## tetragonal Be1 Cd1 Te2 (space group No. 122), Te interstitial
r2SCAN+rVV10 with HSE06 band edges results
(+2/+1) thermodynamic transition level above the valence band edge: 0.05 eV
(+2/+1) thermodynamic transition level below the conduction band edge: 2.68 eV
(+1/0) thermodynamic transition level above the valence band edge: 0.39 eV
(+1/0) thermodynamic transition level below the conduction band edge: 2.34 eV
(0/−1) thermodynamic transition level above the valence band edge: 2.35 eV
(0/−1) thermodynamic transition level below the conduction band edge: 0.39 eV

## L21 Fe₂GaV
r2SCAN meta-GGA results
wavenumber of the lowest-lying optical phonon at the Brillouin zone centre (negative if imaginary): 233.4 cm-1

## ilmenite-type CuVO₃ (space group No. 148)
HSE06 + SOC results
undoped Seebeck coefficient at 900 K: -248 uV/K

## Bi3NF6 (space group Pbcm)
r2SCAN meta-GGA results
F_vib(50 K): 39 meV/atom
F_vib(100 K): 35 meV/atom
F_vib(200 K): 17 meV/atom
F_vib(298 K): -11 meV/atom
F_vib(600 K): -138 meV/atom
F_vib(1000 K): -364 meV/atom

## monoclinic C₁₂H₁₀CrO₃S (space group No. 4)
r2SCAN+rVV10 results
2p orbital population per O atom (occupied states): 4.5
band center ε_2p − E_VBM of occupied O states: -5.99 eV
3p orbital population per S atom (occupied states): 4.0
band center ε_3p − E_VBM of occupied S states: -2.26 eV

## monoclinic Ga2 In1 Zn3 (space group No. 12)
r2SCAN meta-GGA results
real dielectric function ε_1(633 nm): -38
imaginary permittivity ε″ at 633 nm: 32

## tetragonal Al5 Sr2 Zn3 (space group No. 115)
r2SCAN meta-GGA results
11 component of the elastic stiffness tensor in Voigt notation: 105 GPa
12 component of the elastic stiffness tensor in Voigt notation: 23.3 GPa
13 component of the elastic stiffness tensor in Voigt notation: 45.9 GPa
33 component of the elastic stiffness tensor in Voigt notation: 91.9 GPa
44 component of the elastic stiffness tensor in Voigt notation: 45.1 GPa
66 component of the elastic stiffness tensor in Voigt notation: 36.1 GPa

## Lu2O2(O2) (space group C2/m), electrons
HSE06 + SOC results
peak thermoelectric power factor per relaxation time at 300 K: 37 ×10¹⁰ W/(m K² s)
peak thermoelectric power factor per relaxation time at 600 K: 62 ×10¹⁰ W/(m K² s)
peak thermoelectric power factor per relaxation time at 900 K: 77 ×10¹⁰ W/(m K² s)

## hexagonal Nb3 S1 Se3 (space group No. 176)
r2SCAN meta-GGA results
reflectance trough wavelength: 700 nm
dip reflectance: 40 %

## glassy Sb₂₇Ge₂₁As₁₄S₃₈
r2SCAN with HSE06's shift results
remark: a learned potential made the glass
index of refraction at 1550 nm: 3.589

## monoclinic Ag6 Au5 Sb1 (space group No. 12)
r2SCAN meta-GGA results
reflectance at a wavelength of 450 nm: 60 %
reflectance at a wavelength of 550 nm: 71 %
reflectance at a wavelength of 633 nm: 78 %
reflectance at a wavelength of 650 nm: 79 %

## tetragonal C1 Hf3 N3 Nb1 (space group No. 107)
GGA-PBEsol results
mean atomic volume: 11 Å3/atom